formula  space group  method  result
gamma-Fe₂WO₆  -  harmonic phonons (r²SCAN+U, with PBEsol+U's Born charges)  ratio of the lowest phonon gap's upper edge to its lower (1 if there is no gap) by r2SCAN+U 1.03; zero-point energy by r2SCAN+U 70.2 meV per atom; vibrational entropy at 298 K by r2SCAN+U 158.4 J/(mol K); harmonic heat capacity at 298 K by r2SCAN+U 168.3 J/(mol K)
Cr₂FeIr₉  P4/mmm, #123  r²SCAN  energy above hull 18 meV/atom; cohesive energy 6.50 eV/atom; states at Fermi level 0.74 per eV per atom; unenhanced Sommerfeld coefficient 21.0 mJ/(mol K²); density 18.99 g/cm³; formation energy with spin-orbit coupling -0.191 eV/atom
Y₃Co₇Cu₂  R3̄m, #166  r²SCAN  energy above hull 38 meV/atom; cohesive energy 4.55 eV/atom; states at Fermi level 0.47 per eV per atom; unenhanced Sommerfeld coefficient 13.3 mJ/(mol K²); density 7.53 g/cm³
Pr₂MgNiO₆  P31c, #159  r²SCAN, harmonic, at constant volume  harmonic heat capacity at 298 K by r2SCAN 190 J/(mol K)